## HfSeS (P3m1), at 600 K
r2SCAN+rVV10 results
size of cubic forces relative to harmonic forces in per cent for classical thermal motion: 24
100 × τ<sub>4ph</sub>⁻¹/τ<sub>total</sub>⁻¹ for heat-carrying modes: 12
percentage of κ<sub>lat</sub> carried by phonon coherences: 2

## W<sub>2</sub>GdRbO<sub>8</sub> (C2/c, monoclinic), at T = 300 K
r2SCAN results
size of cubic forces relative to harmonic forces in per cent for classical thermal motion: 15
100 × τ<sub>4ph</sub>⁻¹/τ<sub>total</sub>⁻¹ for heat-carrying modes: 7
percentage of κ<sub>lat</sub> carried by phonon coherences: 10

## CdGeAsP (I2<sub>1</sub>2<sub>1</sub>2<sub>1</sub>, orthorhombic), at T = 600 K
r2SCAN results
size of cubic forces relative to harmonic forces in per cent for classical thermal motion: 25
100 × τ<sub>4ph</sub>⁻¹/τ<sub>total</sub>⁻¹ for heat-carrying modes: 21
percentage of κ<sub>lat</sub> carried by phonon coherences: 3

## Ru3IrO8 (Immm), at 300 K
r2SCAN results
size of cubic forces relative to harmonic forces in per cent for classical thermal motion: 12
100 × τ<sub>4ph</sub>⁻¹/τ<sub>total</sub>⁻¹ for heat-carrying modes: 3
percentage of κ<sub>lat</sub> carried by phonon coherences: 0.00

## columbite cobalt niobate, at T = 600 K
r2SCAN+U results
size of cubic forces relative to harmonic forces in per cent for classical thermal motion: 21
100 × τ<sub>4ph</sub>⁻¹/τ<sub>total</sub>⁻¹ for heat-carrying modes: 8
percentage of κ<sub>lat</sub> carried by phonon coherences: 29

## Ca2CdP2 (Cmc21), at 600 K
r2SCAN results
size of cubic forces relative to harmonic forces in per cent for classical thermal motion: 26
100 × τ<sub>4ph</sub>⁻¹/τ<sub>total</sub>⁻¹ for heat-carrying modes: 8
percentage of κ<sub>lat</sub> carried by phonon coherences: 16

## KGeON (Pca2<sub>1</sub>, orthorhombic), at T = 600 K
r2SCAN results
size of cubic forces relative to harmonic forces in per cent for classical thermal motion: 23
100 × τ<sub>4ph</sub>⁻¹/τ<sub>total</sub>⁻¹ for heat-carrying modes: 18
percentage of κ<sub>lat</sub> carried by phonon coherences: 18

## Ga<sub>2</sub>Bi<sub>2</sub>BaO<sub>7</sub> (C2, monoclinic), at T = 600 K
r2SCAN results
size of cubic forces relative to harmonic forces in per cent for classical thermal motion: 25
100 × τ<sub>4ph</sub>⁻¹/τ<sub>total</sub>⁻¹ for heat-carrying modes: 27
percentage of κ<sub>lat</sub> carried by phonon coherences: 37